Calculations on Na2GeS3 (P21/c) with r2SCAN meta-GGA yield a calculated band gap of 3.05 eV. Calculations on the (010) facet of Pt-Ag compound PtAg (Pmmn) (11.8 Å film) with HSEsol+SOC yield a calculated band gap of 0.00 eV. Calculations on C1 Si4 (Imm2) with HSE06 hybrid DFT yield a calculated band gap of 0.00 eV. Experiment gives Si0.8C0.2 (alloy, amorphous) a band gap of 2.0 eV (film, plasma-deposited from SiH4 and C2H4). Calculations on C$_{12}$H$_{16}$N$_{4}$O$_{6}$S (P2$_{1}$) with HSE06 hybrid DFT yield a calculated band gap of 4.34 eV. With HSE06 hybrid DFT, we obtain for Mg2La3LuO8 (Amm2) a calculated band gap of 4.12 eV. With HSE06 hybrid DFT, we obtain for Se2 Sn3 Te1 (P-3m1) a calculated band gap of 0.00 eV. Calculations on LiLaO2 (P21/c) with HSE06 hybrid DFT yield a calculated band gap of 5.19 eV. With HSE06 hybrid DFT, we obtain for the gold copper chloride Au$_{3}$CuCl$_{4}$ (I-42m) (on the lattice of Ag3CuCl4) a calculated band gap of 0.95 eV. With HSE06 hybrid DFT, we obtain for the sodium silver plutonium iodide NaAgPuI$_{6}$ (P312) a calculated band gap of 0.82 eV. Calculations on the barium bismuth sulfide Ba$_{3}$Bi$_{2}$S$_{7}$ (C2/m) with HSE06 hybrid DFT yield a calculated band gap of 2.43 eV. Calculations on Pd4 Se2 Te3 (C2/m) with HSE06 hybrid DFT yield a calculated band gap of 0.00 eV. With HSE06 hybrid DFT, we obtain for pyrochlore cadmium pyroantimonate a calculated band gap of 2.32 eV.